Computed values

1. GaAl3O6 [P-1], (001) surface, ending in Al2O4 over GaAl: r2SCAN change in distance of the outermost Al atoms from the slab midplane on relaxation -0.11 Å
2. SrV4O8 [C2/m], (001)-oriented surface, terminated by a half layer of Sr over 4 O: r2SCAN change in distance of the outermost Sr atoms from the slab midplane on relaxation -0.44 Å
3. dolomite-type MnSn(BO3)2, (10-14)-oriented surface, terminated by O over O and MnSnB2O2: r2SCAN+U change in distance of the outermost O atoms from the slab midplane on relaxation -0.10 Å
4. TiSnS3 [Pnma], (001)-oriented surface, terminated by S over Sn: r2SCAN+rVV10 change in distance of the outermost S atoms from the slab midplane on relaxation 0.03 Å
5. SrPd3O4 [Pm-3n], (100)-oriented surface, terminated by a half layer of SrPd2 over PdO4: r2SCAN change in distance of the outermost Sr atoms from the slab midplane on relaxation 0.01 Å, change in distance of the outermost Pd atoms from the slab midplane on relaxation -0.83 Å
6. BaO (barium monoxide) [P63/mmc], (10-10)-oriented surface, terminated by BaO over BaO: r2SCAN+rVV10 change in distance of the outermost Ba atoms from the slab midplane on relaxation 0.04 Å, change in distance of the outermost O atoms from the slab midplane on relaxation -0.18 Å
7. BaGa2O(BO3)2 [R32], (10-14)-oriented surface, terminated by O over Ga, O and O: r2SCAN change in distance of the outermost O atoms from the slab midplane on relaxation -0.28 Å
8. CaNi2P2 [I4/mmm], (101) surface, ending in P over Ni: r2SCAN change in distance of the outermost P atoms from the slab midplane on relaxation -0.01 Å
9. Sc3CS2 [Immm], (001)-oriented surface, terminated by S over Sc: r2SCAN change in distance of the outermost S atoms from the slab midplane on relaxation 0.03 Å
10. Y3Ni4Al2 [C2/m], (010)-oriented surface, terminated by Y3Ni4Al2 over Y3Ni4Al2: r2SCAN change in distance of the outermost Al atoms from the slab midplane on relaxation -0.01 Å
11. In6Se7 [P21/m], (100)-oriented surface, terminated by a half layer of Se over In, In, In, Se, 2 Se, a half layer of Se and In: r2SCAN+rVV10 change in distance of the outermost Se atoms from the slab midplane on relaxation -0.09 Å
12. Ba2La2ZnW2O12 [R-3], (01-12) surface, ending in O over La: r2SCAN change in distance of the outermost O atoms from the slab midplane on relaxation -0.20 Å